Simulation summary

a learned potential, on slabs that it relaxed and DFT didn't predicts that orthorhombic KBa2AlO4 (#62) has a weighted surface energy ⟨γ⟩ from the Wulff construction (slabs optimised with an ML potential, not with DFT) of 0.62 J m⁻², a Wulff area fraction of the main facet family from slabs relaxed with a machine-learning potential but not with DFT of 96 %, a flatness of the Wulff construction from slabs optimized with a machine-learned interatomic potential and not with DFT of 1.02, an elongation of the Wulff construction from slabs optimized with a machine learning interatomic potential but not with DFT of 1.09 and an equilibrium morphology sphericity (slabs optimised by ML potential, not by DFT) of 0.86. a learned potential, on slabs that it relaxed and DFT didn't gives orthorhombic Cr5O12 (#60) a weighted surface energy ⟨γ⟩ from the Wulff construction (slabs optimised with an ML potential, not with DFT) of 0.85 J m⁻², a Wulff area fraction of the main facet family from slabs relaxed with a machine-learning potential but not with DFT of 21 %, a flatness of the Wulff construction from slabs optimized with a machine-learned interatomic potential and not with DFT of 1.05, an elongation of the Wulff construction from slabs optimized with a machine learning interatomic potential but not with DFT of 1.15 and an equilibrium morphology sphericity (slabs optimised by ML potential, not by DFT) of 0.95. a learned potential, on slabs that it relaxed and DFT didn't gives cubic Ga4Si9P10Te3 (#200) a weighted surface energy ⟨γ⟩ from the Wulff construction (slabs optimised with an ML potential, not with DFT) of 0.67 J m⁻², a Wulff area fraction of the main facet family from slabs relaxed with a machine-learning potential but not with DFT of 77 %, a flatness of the Wulff construction from slabs optimized with a machine-learned interatomic potential and not with DFT of 1, an elongation of the Wulff construction from slabs optimized with a machine learning interatomic potential but not with DFT of 1 and an equilibrium morphology sphericity (slabs optimised by ML potential, not by DFT) of 0.96. a learned potential, on slabs that it relaxed and DFT didn't predicts that tetragonal InSn3 (#122) (face: (0 0 1)) has a weighted surface energy ⟨γ⟩ from the Wulff construction (slabs optimised with an ML potential, not with DFT) of 0.58 J m⁻², a Wulff area fraction of the main facet family from slabs relaxed with a machine-learning potential but not with DFT of 14 %, a flatness of the Wulff construction from slabs optimized with a machine-learned interatomic potential and not with DFT of 1.05, an elongation of the Wulff construction from slabs optimized with a machine learning interatomic potential but not with DFT of 1, an equilibrium morphology sphericity (slabs optimised by ML potential, not by DFT) of 0.97 and an area fraction of {001} facets in the Wulff shape (MLIP-relaxed slabs, no DFT relaxation) of 12 %.